{"formula": "Fe₂AuO", "sg": "Ima2, no. 46", "xc": "r²SCAN + spin-orbit coupling", "Au orbital moment for magnetization along the b axis [Bohr magnetons]": 0.055, "Au orbital moment for magnetization along the c axis [Bohr magnetons]": 0.052}
{"formula": "Tc₃Se₄I", "sg": "P2₁/c, no. 14", "case": "oxygen substitutional on iodine", "xc": "HSE06", "remark": "further charges may be stable", "acceptor level (0/−1) above E_v [eV]": 0.67, "acceptor level (0/−1) below E_c [eV]": 0.78}
{"formula": "Cu₂ZnSi₀.₃₇₅Ge₀.₆₂₅S₄", "sg": "Pmn2₁, no. 31", "case": "substitutionally disordered alloy", "xc": "HSE06", "calculated band gap [eV]": 2.0}
{"formula": "Mg₂Si₂P₃Sb", "sg": "C2, no. 5", "xc": "AM05", "remark": "doubtful: it includes the strain energy of another functional's geometry", "formation energy from the elements [eV/atom]": -0.3}
{"formula": "L-SbOF", "xc": "r²SCAN+rVV10", "electron effective mass along b [m_e]": 0.62, "electron effective mass along a [m_e]": 0.76, "electron effective mass along c [m_e]": 1.7}
{"formula": "Bi₂MgO₄", "sg": "P4₂/mbc, no. 135", "xc": "r2SCAN", "conduction-band effective mass parallel to the ab plane [m_e]": 3.9, "electron effective mass along c [m_e]": 0.58}
{"formula": "In2AlGaN3As", "sg": "Cm", "xc": "HSE06", "remark": "doubtful: the cell and its end members may not have kept one structure", "alloy formation enthalpy from the Cm parent compounds In₂Ga₂N₃As and In₂Al₂N₃As [meV/atom]": 2.206}
{"formula": "Cs2LiScAt6", "sg": "Fm-3m", "xc": "r²SCAN+rVV10", "energy above the ground-state hull [meV/atom]": 19, "density [g/cc]": 6.09, "formation energy with SOC [eV/atom]": -1.219}
{"formula": "Tl2AgF8", "sg": "C2/m", "xc": "r2SCAN", "avg. Bader vol. (Tl) [Å3]": 14.7, "avg. Bader vol. (Ag) [Å3]": 15.4, "avg. Bader vol. (F) [Å3]": 14.5}
{"formula": "UNiP2", "sg": "P4/nmm", "xc": "PET-OMat-S (machine-learned potential)", "bulk modulus B [GPa]": 135}
{"formula": "(10-10)-oriented Li₃NdBi₂ surface", "sg": "P-3m1, no. 164", "case": "8.1 Å slab", "xc": "PET-OMat-S (machine-learned potential)", "surface energy [J/m^2]": 0.7}
{"formula": "Sc₃B₄O", "sg": "R-3m, no. 166", "xc": "PBEsol", "intrinsic resistivity at 300 K [μΩ-cm]": 15}
{"formula": "ScTi₅Co₆", "sg": "Immm, no. 71", "xc": "r2SCAN", "Sc magnetic moment [Bohr magnetons]": -0.22}
{"formula": "NbCo", "sg": "Cmcm", "xc": "r2SCAN", "absolute value of the nuclear quadrupole coupling constant of cobalt [MHz]": 42.8, "highest-frequency Co NQR line [MHz]": 8.78}
{"formula": "SrCu₂GeS₄", "sg": "Pmn2₁, no. 31", "measured": "SrCu2GeS4 (trigonal): density = 4.12 g/cm³ (from lattice parameters, X-ray)", "xc": "r2SCAN", "energy above the ground-state hull [meV/atom]": 53, "cohesive energy E_c [eV/atom]": 4.05, "density [g/cc]": 4.06}
{"formula": "Li₂TcI₆", "sg": "R-3, no. 148", "xc": "r²SCAN+rVV10", "energy above the ground-state hull [meV/atom]": 0.0, "cohesive energy E_c [eV/atom]": 2.81, "density [g/cc]": 5.00, "formation energy with SOC [eV/atom]": -0.734}